First-principles data

formula  space group  method  result
Y2Cu4AgGa3  P-4m2, No. 115  DFT (r2SCAN)  Y-4d N(EF) per eV per Y atom 1.00; Cu-3d N(EF) per eV per Cu atom 0.14; Ag-4d N(EF) per eV per Ag atom 0.080; Ga-4s N(EF) per eV per Ga atom 0.041; Ga-4p N(EF) per eV per Ga atom 0.66
SrMgAu10  Pmmm, No. 47  DFT (r2SCAN)  Sr-4d N(EF) per eV per Sr atom 0.30; Au-5d N(EF) per eV per Au atom 0.073
PdPt2Au9  P4/mmm, No. 123  DFT (r2SCAN)  Pd-4d N(EF) per eV per Pd atom 0.23; Pt-5d N(EF) per eV per Pt atom 0.31; Au-5d N(EF) per eV per Au atom 0.15
Ba2AuBi2  C2/m  r2SCAN+rVV10  Ba-5d N(EF) per eV per Ba atom 0.043; Au-5d N(EF) per eV per Au atom 0.020; Bi-6s N(EF) per eV per Bi atom 0.010; Bi-6p N(EF) per eV per Bi atom 0.092
Mo3PdPtN  P213  DFT (r2SCAN)  Mo-4d N(EF) per eV per Mo atom 0.30; Pd-4d N(EF) per eV per Pd atom 0.13; Pt-5d N(EF) per eV per Pt atom 0.17; N-2p N(EF) per eV per N atom 0.063
NbRuTe2  P2_1/c, No. 14  r2SCAN+rVV10  Ru-4d N(EF) per eV per Ru atom 1.42; Nb-4d N(EF) per eV per Nb atom 1.04; Te-5s N(EF) per eV per Te atom 0.017; Te-5p N(EF) per eV per Te atom 0.36
Au8In3  C2/m, No. 12  DFT (r2SCAN)  Au-5d N(EF) per eV per Au atom 0.079; In-5s N(EF) per eV per In atom 0.14; In-5p N(EF) per eV per In atom 0.34
Y2Co3Al  P6_3/mmc, No. 194  DFT (r2SCAN)  Y-4d N(EF) per eV per Y atom 0.43; Co-3d N(EF) per eV per Co atom 0.67; Al-3p N(EF) per eV per Al atom 0.44
Sc4AuZnC2  P-6m2, No. 187  DFT (r2SCAN)  Sc-3d N(EF) per eV per Sc atom 0.41; Au-5d N(EF) per eV per Au atom 0.033; Zn-3d N(EF) per eV per Zn atom 0.005; C-2p N(EF) per eV per C atom 0.10
Y2AuSn  Amm2, No. 38  DFT (r2SCAN)  Y-4d N(EF) per eV per Y atom 0.47; Au-5d N(EF) per eV per Au atom 0.047; Sn-5s N(EF) per eV per Sn atom 0.006; Sn-5p N(EF) per eV per Sn atom 0.12
BaPd5Ag7  Imm2, No. 44  DFT (r2SCAN)  Ba-5d N(EF) per eV per Ba atom 0.21; Pd-4d N(EF) per eV per Pd atom 0.37; Ag-4d N(EF) per eV per Ag atom 0.038
SrPdInGa  R3m, No. 160  DFT (r2SCAN)  Sr-4d N(EF) per eV per Sr atom 0.54; Pd-4d N(EF) per eV per Pd atom 0.28; In-5s N(EF) per eV per In atom 0.049; In-5p N(EF) per eV per In atom 0.52; Ga-4s N(EF) per eV per Ga atom 0.079; Ga-4p N(EF) per eV per Ga atom 0.58
NbFe4Au  F-43m, No. 216  DFT (r2SCAN)  Nb-4d N(EF) per eV per Nb atom 1.10; Fe-3d N(EF) per eV per Fe atom 0.93; Au-5d N(EF) per eV per Au atom 0.16
LaSc5Ru4  P4/mmm, No. 123  DFT (r2SCAN)  La-5d N(EF) per eV per La atom 1.57; La-4f N(EF) per eV per La atom 0.19; Sc-3d N(EF) per eV per Sc atom 0.52; Ru-4d N(EF) per eV per Ru atom 0.36
Sc2CoGe3  Cm  DFT (r2SCAN)  Sc-3d N(EF) per eV per Sc atom 0.64; Co-3d N(EF) per eV per Co atom 0.69; Ge-4s N(EF) per eV per Ge atom 0.033; Ge-4p N(EF) per eV per Ge atom 0.21
YMnPd6  P4/mmm  DFT (r2SCAN)  Y-4d N(EF) per eV per Y atom 0.50; Mn-3d N(EF) per eV per Mn atom 0.24; Pd-4d N(EF) per eV per Pd atom 0.68
Mg2Ag7Sn2Sb  Cmmm, No. 65  DFT (r2SCAN)  Ag-4d N(EF) per eV per Ag atom 0.048; Sn-5s N(EF) per eV per Sn atom 0.045; Sn-5p N(EF) per eV per Sn atom 0.79; Sb-5s N(EF) per eV per Sb atom 0.033; Sb-5p N(EF) per eV per Sb atom 0.53
Zr6AlSn2  P-62m  DFT (r2SCAN)  Zr-4d N(EF) per eV per Zr atom 0.93; Al-3p N(EF) per eV per Al atom 0.16; Sn-5s N(EF) per eV per Sn atom 0.009; Sn-5p N(EF) per eV per Sn atom 0.15
SrLa3Rh8  R3m, No. 160  DFT (r2SCAN)  Sr-4d N(EF) per eV per Sr atom 0.21; La-5d N(EF) per eV per La atom 0.32; La-4f N(EF) per eV per La atom 0.040; Rh-4d N(EF) per eV per Rh atom 0.66
Hf6IrSe2  P-62m, No. 189  DFT (r2SCAN)  Hf-5d N(EF) per eV per Hf atom 0.60; Ir-5d N(EF) per eV per Ir atom 0.27; Se-4p N(EF) per eV per Se atom 0.044
NiPd3Ga2  Ibam, No. 72  DFT (r2SCAN)  Ni-3d N(EF) per eV per Ni atom 0.75; Pd-4d N(EF) per eV per Pd atom 0.26; Ga-4s N(EF) per eV per Ga atom 0.12; Ga-4p N(EF) per eV per Ga atom 0.30
CoNi2Sn4  C2/m  DFT (r2SCAN)  Co-3d N(EF) per eV per Co atom 0.87; Ni-3d N(EF) per eV per Ni atom 0.46; Sn-5s N(EF) per eV per Sn atom 0.051; Sn-5p N(EF) per eV per Sn atom 0.33
Re2C  P63/mmc  DFT (r2SCAN)  Re-5d N(EF) per eV per Re atom 0.31; C-2p N(EF) per eV per C atom 0.081
MgCu2-type YbPt2  -  DFT (r2SCAN)  Yb-5d N(EF) per eV per Yb atom 0.44; Yb-4f N(EF) per eV per Yb atom 1.37; Pt-5d N(EF) per eV per Pt atom 0.65